Simulation summary

## MgPd3Ni2 (P-3m1)
PBEsol+DMFT results
electronic heat capacity coefficient γ: 88.20 mJ/(mol K²)

## NiZr glass
DFT-r2SCAN results
remark: a learned potential made the glass
vibrational entropy at 300 K: 4.33 k_B per atom
zero-point energy: 28.2 meV/atom

## YCo2Mg3 (P6/mmm)
PBEsol+DMFT results
electronic heat capacity coefficient γ: 72.96 mJ/(mol K²)

## pyrite-type RuO2
DFT-PBEsol results
lowest optical phonon at the zone centre (negative if imaginary): 220.3 cm⁻¹
mean linear thermal expansion coefficient at 300 K: 4.686 10⁻⁶/K
mean Grüneisen parameter at 300 K: 1.400
heat capacity at constant pressure at 300 K: 53.52 J/(mol K)
entropy at 298.15 K: 40.56 J/(mol K)
measured: RuO2 (P42/mnm): linear thermal expansion coefficient 3.6 10⁻⁶/K (polycrystal, 293 K), heat capacity 56.52 J/(mol K) (298 K)

## Mg2Rh5GaSi2 (P4/mbm)
DFT-r2SCAN results
energy above hull: 20 meV/atom
cohesive energy: 5.06 eV/atom
states at Fermi level: 0.29 per eV per atom
unenhanced Sommerfeld coefficient: 7.0 mJ/(mol K²)
density: 7.87 g/cm³

## FeNi15Ge4 (P4/mmm)
DFT-r2SCAN results
energy above hull: 7 meV/atom
cohesive energy: 4.71 eV/atom
states at Fermi level: 0.46 per eV per atom
unenhanced Sommerfeld coefficient: 21.8 mJ/(mol K²)
density: 9.26 g/cm³

## PdNi2 (C2/m), cell parameters taken from CoNi2
PBEsol+DMFT results
electronic heat capacity coefficient γ: 41.37 mJ/(mol K²)

## Ca2MgAu4Al3 (P-4m2)
DFT-r2SCAN results
energy above hull: 28 meV/atom
cohesive energy: 3.71 eV/atom
states at Fermi level: 0.49 per eV per atom
unenhanced Sommerfeld coefficient: 11.6 mJ/(mol K²)
density: 7.80 g/cm³
formation energy with spin-orbit coupling: -0.698 eV/atom